DFT results

CuNbNi2 (space group I4/mmm) by HSE → unit-cell volume (Z = 2) 99.16 Å³